formula	symmetry	theory	result
magnesium sulfite	Pnma, No. 62	r2SCAN	unit cell volume 254.6 Å³; number of formula units Z 4
Zr3Si2O10	C2/m	PBEsol	unit-cell volume (Z = 2) 349.0 Å³